Computed values

Within r2SCAN+rVV10, FeNi2Cu in P4/mmm, #123 is found to have a volume of 10.9 Å³ per atom.